Simulation summary

Formula & Symmetry & System & Theory & Remark & Result \\
\hline
ordered CuGa0.5Al0.5Te2 & I-4 & - & r²SCAN+rVV10 & - & conduction-band density-of-states effective mass 0.41 m_e; electron effective density of states (Nc) at 300 K 6.6e+18 cm^-3; energy separation to the next conduction band 0.77 eV; hole effective mass 0.50 m_e; effective hole mass for density of states calculations 0.79 m_e; valence band effective density of states N_v at 300 K 1.7e+19 cm^-3 \\
Nb4V2Mo3 & P-3m1 & - & DFT (r2SCAN) & - & optical reflectivity R at 450 nm 58 %; optical reflectivity R at 550 nm 58 %; optical reflectivity R at 633 nm 60 %; optical reflectivity R at 650 nm 60 % \\
COS & R3m & at 4.5 GPa & rVV10 & - & mean atomic volume 15.9 Å^3/atom \\
Zr4PdAu & P4/mmm & - & DFT (r2SCAN) & - & average DOS within approximately ±0.2 eV of the Fermi level 0.542 states/eV per atom \\
rhombohedral Ba2NF (0001) deposited on rhombohedral Sb2TeSe2 (0001) & - & - & r²SCAN+rVV10 with HSE06 band edges & - & band offset CBM(Ba2NF) − CBM(Sb2TeSe2) 1.70 eV \\
Fe5Ir & Cmmm & (110) surface, ending in Fe over Fe and Ir & DFT (r2SCAN) & - & workfunction 4.01 eV \\
Fr2TlBr4 & I4/mmm & - & r²SCAN+rVV10 & - & lightness (L*) 38; a* coordinate in CIELAB color space -2; CIE b* 9; C*_ab 9 \\
BaAg2SnTe4 & I222 & - & r²SCAN+rVV10 & - & interband part of Im ε(ω) at a photon energy of 3 eV 7.4; interband part of Im ε(ω) at a photon energy of 5 eV 10 \\
SrCa5Zn6 & Cmmm & - & DFT (r2SCAN) & - & lightness (L*) 79; a* coordinate in CIELAB color space -6; CIE b* -2; C*_ab 6 \\
LaRhAs & I4_1md & -2.25% biaxial strain in the (001) plane & DFT (PBEsol) & without LO-TO splitting & highest-frequency Γ mode without LO–TO splitting 252 cm^-1 \\
TiV2Ir5 & Pbam & - & DFT (r2SCAN) & - & mean atomic volume 14.1 Å^3/atom \\
CsTl6Bi2 & P4/mmm & - & r²SCAN+rVV10 & - & V_zz at the Cs nucleus 3.74 ×10²¹ V/m²; EFG asymmetry parameter η at the Cs site 0.00; magnitude of the Cs quadrupole coupling constant 0.311 MHz; highest Cs NQR frequency 0.067 MHz; V_zz at the Bi nucleus 42.4 ×10²¹ V/m²; EFG asymmetry parameter η at the Bi site 0.00 \\
FeOsO4 & P2_12_12 & - & r²SCAN+U & with a line 84% as strong at 561 cm⁻¹ & frequency of the most intense infrared-active mode 499 cm^-1 \\
Sc2Te3 & R-3 & - & r²SCAN+rVV10 & - & root mean square atomic displacement (Sc, ∥ c, 298 K) 0.099 Å; u_rms,⊥c(Sc, 298 K) 0.101 Å; root mean square atomic displacement (Te, ∥ c, 298 K) 0.100 Å; u_rms,⊥c(Te, 298 K) 0.097 Å \\
kravtsovite (PdAg2S) & - & - & HSE06 + spin-orbit coupling & - & intrinsic thermopower at 300 K 2 μV/K; intrinsic thermopower at 600 K 2 μV/K; intrinsic thermopower at 900 K 0 μV/K \\
PdPt6Sb & P4/mmm & - & DFT (r2SCAN) & - & lightness (L*) 84; a* coordinate in CIELAB color space 0.00; CIE b* 3; C*_ab 3 \\